{"formula": "chalcopyrite AgAlSe2", "sg": "I-42d", "xc": "r²SCAN", "formation energy [eV/atom]": -0.74}
{"formula": "orthorhombic CdSn2Se2Te", "sg": "Fmmm", "xc": "PET-OMat-S (machine-learned potential)", "formation energy [eV/atom]": -0.39}
{"formula": "tetragonal BaCa2GaO4F", "sg": "I4/mcm", "xc": "SevenNet-0 (machine-learned potential)", "formation energy [eV/atom]": -2.83}
{"formula": "triclinic Bi4Cu3V2O14", "sg": "P-1", "xc": "r²SCAN", "formation energy [eV/atom]": -1.59}
{"formula": "rhombohedral Ag6PdF12", "sg": "R-3", "xc": "r²SCAN", "formation energy [eV/atom]": -1.35}
{"formula": "tetragonal In2TeS2", "sg": "I4_1md", "xc": "r2SCAN+rVV10", "formation energy [eV/atom]": -0.62}
{"formula": "tetragonal Ba2Pt4CuSb3", "sg": "P-4m2", "xc": "r²SCAN", "formation energy [eV/atom]": -0.80}
{"formula": "tetragonal YbPd2Si2", "sg": "I4/mmm", "xc": "r²SCAN", "formation energy [eV/atom]": -0.88}
{"formula": "monoclinic LaCeTh2N4", "sg": "P2/m", "xc": "r²SCAN", "formation energy [eV/atom]": -1.71}
{"formula": "orthorhombic La3Zn3Si2", "sg": "Cmcm", "xc": "r²SCAN", "formation energy [eV/atom]": -0.59}
{"formula": "orthorhombic Ca2CuZn", "sg": "Amm2", "xc": "r²SCAN", "formation energy [eV/atom]": -0.18}
{"formula": "orthorhombic C18H10FeN6Pd", "sg": "Pnnm", "xc": "r2SCAN+rVV10", "formation energy [eV/atom]": 0.20}
{"formula": "tetragonal AgCdRhF6", "sg": "P4_2nm", "xc": "r²SCAN", "formation energy [eV/atom]": -1.88}
{"formula": "triclinic C12H7Cl4NO2S", "sg": "P-1", "xc": "r2SCAN+rVV10", "formation energy [eV/atom]": -0.17}
{"formula": "chalcopyrite CuInTe2", "lab value": "formation enthalpy -107.1 kJ/mol", "xc": "optB86b-vdW", "remark": "doubtful: it includes the strain energy of another functional's geometry", "formation energy [eV/atom]": -0.21}
{"formula": "cubic Dy5Lu3Ir2Ga2", "sg": "F-43m", "xc": "r²SCAN", "formation energy [eV/atom]": -0.66}
{"formula": "MgIr2Ga2", "sg": "P4/mbm", "xc": "SCAN", "remark": "doubtful: it includes the strain energy of another functional's geometry", "formation energy [eV/atom]": -0.53}
{"formula": "monoclinic Sn4O(PO4)2", "sg": "P2_1/c", "xc": "r²SCAN", "formation energy [eV/atom]": -1.91}
{"formula": "tetragonal Rb2MoH4Br2", "sg": "I4/mmm", "xc": "r2SCAN+rVV10", "formation energy [eV/atom]": -0.45}
{"formula": "AgNbO3", "sg": "Pbcm", "xc": "r²SCAN", "formation energy [eV/atom]": -2.08}
{"formula": "wurtzite-derived Zn2SbN3", "sg": "Cmc2_1", "xc": "rev-vdW-DF2", "remark": "doubtful: it includes the strain energy of another functional's geometry", "formation energy [eV/atom]": 0.09}
{"formula": "Yb2TeO6", "sg": "P321", "xc": "r²SCAN", "formation energy [eV/atom]": -2.52}
{"formula": "trigonal EuGeTeO6", "sg": "P312", "xc": "r²SCAN", "formation energy [eV/atom]": -1.95}
{"formula": "orthorhombic ordered Ge0.6Si0.4", "sg": "Imm2", "xc": "HSE", "formation energy [eV/atom]": 0.02}